We ran HSE06 on a complex of a Ga self-interstitial and P replacing N in α-GaN and found that its binding energy of the complex (P_N^0 + Ga_i^3+ → (P_N–Ga_i)^3+, energy cost of separating the pair) is 0.58 eV and its binding energy of the complex (P_N^0 + Ga_i^+ → (P_N–Ga_i)^+, energy cost of separating the pair) is 0.63 eV.
We ran PBE0 on C on Si's site next to a vacancy of Si in alpha-quartz SiO2 in P3221 (remark: C_Si–v_Si(-3) may not be converged; C_Si–v_Si can rearrange into a lower defect; v_Si(-3) may not be converged) and found that its binding energy of the complex (C_Si^0 + V_Si^3- → (C_Si–V_Si)^3-, energy cost of separating the pair) is 1.07 eV.
We ran r2SCAN on C on N's site next to a vacancy of Al in wurtzite AlN in P63mc (remark: C_N–v_Al(+4) can rearrange into a lower defect; C_N–v_Al(+4) may not be converged; C_N–v_Al can rearrange into a lower defect; v_Al can rearrange into a lower defect) and found that its binding energy of the complex (C_N^3+ + V_Al^+ → (C_N–V_Al)^4+, energy cost of separating the pair) is 6.68 eV.
We ran r2SCAN on a complex of a B vacancy and C replacing N in h-BN (remark: C_N–v_B(-3) may not be converged; C_N–v_B can rearrange into a lower defect; v_B can rearrange into a lower defect) and found that its binding energy of the complex (C_N^- + V_B^2- → (C_N–V_B)^3-, energy cost of separating the pair) is -0.97 eV.